First-principles data

Crystal & Space group & Theory & Theoretical band gap [eV] \\
\hline
CaAgSb & P6$_{3}$mc & PBE0 & 1.2 \\
Sc$_{2}$C$_{3}$N$_{6}$ & R-3c & r2SCAN+SOC & 3.7 \\
CsLi$_{2}$Cd$_{2}$F$_{7}$ & Imm2 & hybrid DFT (HSE06) & 5.6 \\
D03 Cu$_{3}$Al & - & DFT (r2SCAN) & 0.0 \\